Calculations on BaNpO4(OH)·H2O (space group P-1) with r2SCAN (remark: without LO-TO splitting) yield a highest zone-center phonon frequency of 3609 cm-1. With r2SCAN, we obtain for Sr2Ir2GaSn3 (space group Cm) a bulk modulus of 68 GPa. Calculations on Rh₂InSi (space group Pmmn) with r2SCAN yield a resistivity times mean free path along worst axis of 27.4 ×10⁻¹⁶ Ω m². Calculations on eriochalcite (H₄CuO₂Cl₂) (at 5 GPa) with r2SCAN+D3(BJ) (remark: doubtful) yield a mean electron effective mass of 1.95 m_e.